Simulation summary

When BaLa<sub>2</sub>In<sub>2</sub>Se<sub>7</sub> [Pbam] is calculated with DFT (PBEsol), the cell volume (Z = 2) is 642.5 Å³.
When BaO2 [P63/mmc] is calculated with r2SCAN meta-GGA, the unit cell volume is 118.5 Å³, the number of formula units Z is 2 and the volume per atom is 19.75 Å³.
When ZrTe<sub>4</sub> [P2<sub>1</sub>/m] is calculated with r²SCAN+rVV10, the unit cell volume is 336.8 Å³ and the number of formula units Z is 2.
We ran r²SCANh on In<sub>7</sub>HfV<sub>7</sub>O<sub>28</sub>(CO<sub>4</sub>) [Cm] and found that its unit cell volume (96 atoms) is 1251 Å³.